{"formula": "a-Sb₀.₃₇Te₀.₃₆Ge₀.₂₇", "xc": "r2SCAN+rVV10", "remark": "a learned potential made the glass", "dens. [g/cm³]": 5.800, "Young modulus [GPa]": 29.639, "mean coordination": 3.030, "average nearest-neighbor bond length [Å]": 2.765, "formation energy [eV/atom]": 0.077}
{"formula": "Nb₃TiS₆", "sg": "Pmma, no. 51", "xc": "r2SCAN+rVV10", "crystallographic density D_x [g/cm³]": 4.81, "formation energy with respect to competing phases [meV/atom]": 25, "E_coh per atom [eV/atom]": 5.83, "N(E_F) [per eV per atom]": 0.10}